{"formula": "Zr6VAs2", "sg": "P-62m", "xc": "r2SCAN meta-GGA", "conventional cell volume (9 atoms) [Å³]": 179.9}
{"formula": "Zn2SSe", "sg": "No. 156", "xc": "GGA-PBE", "conventional cell volume (4 atoms) [Å³]": 87.54}
{"formula": "Pt4GeTe5", "sg": "No. 166", "xc": "PET-OMat-S (machine-learned potential)", "conventional cell volume (hexagonal axes, Z = 3) [Å³]": 676.2}
{"formula": "Mo7Ir", "sg": "Pm-3", "xc": "LAK", "conventional cell volume (Z = 1) [Å³]": 129.2}
{"formula": "zirconium(IV) molybdate (ZrMo2O8)", "sg": "No. 164", "xc": "r2SCAN meta-GGA", "conventional cell volume (Z = 1) [Å³]": 184.1}
{"formula": "Hf-Rh compound HfRh", "sg": "No. 123", "xc": "PET-OMat-S (machine-learned potential)", "conventional cell volume [Å³]": 34.74, "number of atoms in the cell": 2, "volume per atom [Å³]": 17.37}
{"formula": "Sn2SiGeS4Se4", "sg": "P1", "xc": "r2SCAN+D3(BJ)", "conventional cell volume (12 atoms) [Å³]": 270.9}
{"formula": "lithium strontium orthosilicate (Li2SrSiO4)", "sg": "No. 121", "xc": "HSE06 hybrid DFT", "conventional cell volume (Z = 2) [Å³]": 178.5}
{"formula": "Bi2InO6 (bismuth indium oxide)", "sg": "No. 136", "xc": "r2SCAN meta-GGA", "conventional cell volume (Z = 2) [Å³]": 252.5}
{"formula": "wurtzite beryllium telluride", "sg": "No. 186", "xc": "PBEsol+D3", "conventional cell volume (Z = 2) [Å³]": 86.12}
{"formula": "Mg-Hf-Pd compound MgHfPd2", "sg": "No. 225", "xc": "GGA-PBEsol", "conventional cell volume (16 atoms) [Å³]": 267.3}
{"formula": "rutile-type zirconium oxide", "sg": "No. 136", "xc": "WC", "conventional cell volume (6 atoms) [Å³]": 75.78}
{"formula": "Ti3C2As", "sg": "P63/mmc", "xc": "PET-OMat-S (machine-learned potential)", "conventional cell volume [Å³]": 147.4, "number of formula units Z": 2, "volume per atom [Å³]": 12.29}
{"formula": "Ca-Mg-Rh compound Ca6Mg2Rh", "sg": "No. 225", "xc": "r2SCAN meta-GGA", "conventional cell volume [Å³]": 1262, "number of atoms in the cell": 36, "volume per atom [Å³]": 35.05}
{"formula": "InCuS2", "sg": "R-3m", "xc": "GGA-PBEsol", "conventional cell volume (hexagonal axes, 12 atoms) [Å³]": 269.2}
{"formula": "Zr2PdH2", "sg": "I4/mmm", "xc": "r2SCAN meta-GGA", "conventional cell volume [Å³]": 129.2, "number of formula units Z": 2}
{"formula": "PdPbPo", "sg": "P213", "xc": "r2SCAN+rVV10", "conventional cell volume [Å³]": 311.5, "number of formula units Z": 4, "volume per atom [Å³]": 25.96}
{"formula": "V2SiO6", "sg": "No. 5", "xc": "r2SCAN+U", "conventional cell volume [Å³]": 443.9, "number of formula units Z": 4}
{"formula": "C15 ZrV2", "sg": "Fd-3m", "xc": "PET-MAD-S 1.6 (machine-learned potential)", "conventional cell volume (Z = 8) [Å³]": 401.6}
{"formula": "Li2US4 (lithium uranium sulfide)", "sg": "No. 74", "xc": "r2SCAN meta-GGA", "conventional cell volume (Z = 4) [Å³]": 605.4}
{"formula": "MgCdSi (magnesium cadmium silicide)", "sg": "No. 119", "xc": "GGA-PBE", "conventional cell volume [Å³]": 137.6, "number of formula units Z": 2}
{"formula": "FeAlO3", "sg": "R32", "xc": "r2SCAN+U", "conventional cell volume (hexagonal axes) [Å³]": 280.5, "number of atoms in the cell": 30}
{"formula": "inverse perovskite Sr3SnO", "xc": "HSE06 hybrid DFT", "conventional cell volume [Å³]": 136.3, "number of formula units Z": 1, "volume per atom [Å³]": 27.26}
{"formula": "WRu3Si4 (tungsten ruthenium silicide)", "sg": "No. 146", "xc": "optB88-vdW", "conventional cell volume (hexagonal axes, Z = 3) [Å³]": 330.1}